We ran HSE06+SOC on CrB-type niobium monoboride (Cmcm) and found that its undoped conductivity σ along lattice vector a divided by scattering time τ at room temperature is 370 ×10¹⁸ per Ω m s, its undoped conductivity σ along lattice vector a divided by scattering time τ at 600 K is 370 ×10¹⁸ per Ω m s, its undoped conductivity σ along lattice vector a divided by scattering time τ at 900 K is 370 ×10¹⁸ per Ω m s, its b-axis electrical conductivity per relaxation time σ/τ of the undoped material at room temperature is 560 ×10¹⁸ per Ω m s, its b-axis electrical conductivity per relaxation time σ/τ of the undoped material at 600 K is 560 ×10¹⁸ per Ω m s and its b-axis electrical conductivity per relaxation time σ/τ of the undoped material at 900 K is 560 ×10¹⁸ per Ω m s.

We ran r²SCAN+SOC on Ag3PTe4 (Pmn21) (remark: The undoped crystal's own electrons and holes change the coefficient by 10 μV/K or more up to 10¹⁸ per cm³ at 300 K, up to 10¹⁹ at 600 K and up to 10²⁰ at 900 K, and the second set's often at heavier doping and lower temperature too. Those values hang on the gap, and on giving electrons and holes the same relaxation time. r2SCAN usually makes a gap too narrow. HSE06 gives these bands a gap of 0.52 eV) and found that its undoped conductivity σ along lattice vector a divided by scattering time τ at 900 K is 3.8 ×10¹⁸ per Ω m s, its b-axis electrical conductivity per relaxation time σ/τ of the undoped material at 600 K is 0.48 ×10¹⁸ per Ω m s and its b-axis electrical conductivity per relaxation time σ/τ of the undoped material at 900 K is 1.4 ×10¹⁸ per Ω m s.

When orthorhombic PtGeSe (Pca2_1) is calculated with r²SCAN+SOC (remark: The undoped crystal's own electrons and holes change the coefficient by 10 μV/K or more up to 10¹⁸ per cm³ at 600 K and up to 10¹⁹ at 900 K, and the second set's often at heavier doping and lower temperature too. Those values, of which some even have their sign reversed, hang on the gap, and on giving electrons and holes the same relaxation time. r2SCAN usually makes a gap too narrow. HSE06 gives these bands a gap of 0.86 eV), the undoped conductivity σ along lattice vector a divided by scattering time τ at room temperature is 1.8e-05 ×10¹⁸ per Ω m s, the undoped conductivity σ along lattice vector a divided by scattering time τ at 600 K is 0.022 ×10¹⁸ per Ω m s, the undoped conductivity σ along lattice vector a divided by scattering time τ at 900 K is 0.32 ×10¹⁸ per Ω m s, the b-axis electrical conductivity per relaxation time σ/τ of the undoped material at room temperature is 1.7e-05 ×10¹⁸ per Ω m s, the b-axis electrical conductivity per relaxation time σ/τ of the undoped material at 600 K is 0.021 ×10¹⁸ per Ω m s and the b-axis electrical conductivity per relaxation time σ/τ of the undoped material at 900 K is 0.30 ×10¹⁸ per Ω m s.

When triclinic CdSnGeAsP (P1) is calculated with HSE06+SOC, the smallest eigenvalue of the σ/τ tensor at zero doping and 300 K is 0.37 ×10¹⁸ per Ω m s, the smallest eigenvalue of the σ/τ tensor at zero doping and 600 K is 1.6 ×10¹⁸ per Ω m s and the smallest eigenvalue of the σ/τ tensor at zero doping and 900 K is 3.7 ×10¹⁸ per Ω m s.